Th2VN3 (space group Immm) | r2SCAN | conventional cell volume (Z = 2) 177.6 Å³